{"formula": "SrPdIrO6", "sg": "P-31c, No. 163", "case": "temperature: 600 K", "xc": "DFT-r2SCAN", "v_median of heat carriers along the axis of smallest κ [km s⁻¹]": 1.6, "median phonon lifetime (heat-carrying modes, minimum-κ direction) [ps]": 6.2}
{"formula": "AgAsSeO6", "sg": "P312", "case": "at 300 K", "xc": "DFT-r2SCAN", "v_median of heat carriers along the axis of smallest κ [km s⁻¹]": 1.9, "median phonon lifetime (heat-carrying modes, minimum-κ direction) [ps]": 5.0}
{"formula": "TaON", "sg": "I41md", "case": "at 600 K", "xc": "DFT-r2SCAN", "v_median of heat carriers along the axis of smallest κ [km s⁻¹]": 2.2, "median phonon lifetime (heat-carrying modes, minimum-κ direction) [ps]": 25}